Simulation summary

Compound & Symmetry & System & Method & Result \\
\hline
δ-molybdenum mononitride & No. 186 & - & the RPA on the rivals' mixture (on r2SCAN's orbitals) & energy above the mixture of competing phases (RPA) -6 meV/atom \\
Pd-Au-Zn compound Pd$_{4}$AuZn$_{5}$ & No. 123 & - & MS-B86bl & mean density of states in a window of roughly ±0.2 eV centred on E$_{F}$ 0.258 states/eV per atom \\
CdTe (cadmium(II) telluride) & - & Ga–Ga complex (GaCd–GaCd) & DFT-r2SCAN & transition level (2+/0) above E$_{v}$ 1.06 eV \\
Ag$_{2}$NiGeS$_{4}$ & No. 1 & - & r2SCAN and PBEsol+U & frequency of the strongest IR mode 369 cm^-1; infrared intensity I$_{IR}$ of the strongest IR-active phonon 361 km/mol; infrared intensity sum 1732 km/mol; highest infrared-active longitudinal optical mode frequency 386 cm^-1 \\
ErCu4Cd & F-43m & - & DFT-r2SCAN & 11 component of the elastic stiffness tensor in Voigt notation 180 GPa; 12 component of the elastic stiffness tensor in Voigt notation 87.7 GPa; 44 component of the elastic stiffness tensor in Voigt notation 63.8 GPa \\
Sc-Pd-Au-Zn compound Sc$_{4}$PdAu$_{2}$Zn & No. 166 & - & DFT-r2SCAN & absorptive part of the interband relative permittivity at 0.5 eV 99; absorptive part of the interband relative permittivity at 0.75 eV 35; absorptive part of the interband relative permittivity at 1 eV 16; absorptive part of the interband relative permittivity at 1.25 eV 9.1; absorptive part of the interband relative permittivity at 1.5 eV 8.2; absorptive part of the interband relative permittivity at 2 eV 7.7 \\
SrCaMg4In2O2 & P4/mmm & 2 + 2 superlattice & DFT-r2SCAN & formation energy per atom -1.2 eV/atom \\
SrEr$_{2}$O$_{4}$ (strontium erbium oxide) & No. 62 & - & DFT-r2SCAN & lattice thermal conductivity along the a axis at room temperature from the Boltzmann transport equation with r2SCAN 3.62 W m⁻¹ K⁻¹; lattice contribution to the thermal conductivity along b at room temperature (Boltzmann transport, r2SCAN meta-GGA) 9.27 W m⁻¹ K⁻¹; lattice thermal conductivity κ$_{L}$ in the c direction at room temperature from the phonon BTE with the r2SCAN functional 3.50 W m⁻¹ K⁻¹; phonon mean free path at 50% cumulative lattice thermal conductivity at room temperature (BTE, r2SCAN) 29.5 nm; lattice contribution to the thermal conductivity at room temperature (directional average, single isotope per element, r2SCAN + BTE) 5.50 W m⁻¹ K⁻¹; four-phonon (4ph) share of scattering among the phonons responsible for heat transport at room temperature from the Peierls–Boltzmann equation in r2SCAN 6.9 % \\